At the r2SCAN+rVV10 level, Pb2InSe2Cl (P3m1, #156) shows a unit cell volume of 179.0 Å³ and a number of atoms in the cell of 6.

At the r2SCAN+rVV10 level, La4NiO8 (Cmmm, #65) shows a unit cell volume of 354.3 Å³ and a number of atoms in the cell of 26.

According to r2SCAN+rVV10, SrAuGa (P213, #198) has a unit cell volume (12 atoms) of 308.8 Å³ and a volume per atom of 25.73 Å³.

At the r2SCAN+rVV10 level, In6IrO12 (R-3, #148) shows a unit cell volume (hexagonal axes) of 691.4 Å³ and a number of atoms in the cell of 57.

According to r²SCAN, BaWF8 (P-1, #2) has a unit cell volume of 302.4 Å³ and a number of atoms in the cell of 20.

At the r²SCAN level, Sr2PtCuGa4 (Amm2) shows a unit cell volume of 340.3 Å³ and a number of formula units Z of 2.

At the r2SCAN+rVV10 level, AgCuInGaS4 (I-4) shows a unit cell volume (16 atoms) of 337.1 Å³ and a volume per atom of 21.07 Å³.

According to GFN1-xTB (tight binding), silicon carbide (P63/mmc, #194) has a unit cell volume (4 atoms) of 38.25 Å³ and a volume per atom of 9.562 Å³.

At the r²SCAN level, CaGa2SiO6 (P21/c, #14) shows a unit cell volume (40 atoms) of 447.2 Å³ and a volume per atom of 11.18 Å³.

According to r²SCAN, Y2RuGa4Si2 (I4/mmm) has a unit cell volume (Z = 2) of 340.4 Å³.

According to r2SCAN+D4, Ga5Bi2 (R-3m, #166) has a unit cell volume (hexagonal axes) of 472.1 Å³ and a number of atoms in the cell of 21.

At the RPBE level, tetragonal BiOI (P4/nmm) (remark: it relaxed far from the starting structure) shows a unit cell volume of 190.7 Å³, a number of atoms in the cell of 6 and a volume per atom of 31.79 Å³.

According to PET-OMAD-S (machine-learned potential), AgAsSeS (R3m, #160) has a unit cell volume (hexagonal axes, Z = 3) of 232.3 Å³.

At the PBEsol level, Cs5HBr3F (Cm, #8) shows a unit cell volume of 785.3 Å³ and a number of formula units Z of 2.

According to PBEsol, Pt4Bi3SbAs4 (R3, #146) has a unit cell volume (hexagonal axes) of 757.8 Å³ and a number of formula units Z of 3.

At the HSE06 level, Li4Tc2ON4 (Pmma, #51) shows a unit cell volume (22 atoms) of 211.4 Å³.

At the MEAM (force field) level, Co5NiAl6 (P2/m, #10) shows a unit cell volume (12 atoms) of 141.0 Å³.

At the r2SCAN+rVV10 level, NaIn2SbN4 (Pmn21, #31) shows a unit cell volume (Z = 2) of 246.2 Å³ and a volume per atom of 15.39 Å³.

According to PET-OMat-S (machine-learned potential), MnP-type nickel monosilicide has a unit cell volume of 96.95 Å³ and a number of formula units Z of 4.

According to r2SCAN+U, Fe2VO5F (Cc) has a unit cell volume (Z = 8) of 751.0 Å³.

According to PET-OMat-S (machine-learned potential), Pb8Mg2Te5SSe4 (Amm2, #38) has a unit cell volume of 1257 Å³, a number of formula units Z of 2 and a volume per atom of 31.44 Å³.

According to PBEsol, Na2SnCl4 (Cmmm, #65) has a unit cell volume (14 atoms) of 369.4 Å³.

According to r2SCAN+D3(BJ), C4H8Cl2N8Zn (P21/c) has a unit cell volume (92 atoms) of 1054 Å³.

According to PBEsol, LaAlGe2 (P-3m1, #164) has a unit cell volume of 179.2 Å³ and a number of formula units Z of 2.